NiAs-type scandium monotelluride in No. 194
functional: vdW-DF3-opt2
total magnetic moment: 0.00 μB per formula unit